DFT (r2SCAN) gives Y3Au2Si4 [C2/m] a computed E_g of 0.00 eV.
r2SCAN+rVV10 predicts that VMo3Se8 [P-6m2] (remark: may be too low, without LO-TO splitting) has a phonon cutoff frequency of 360 cm^-1.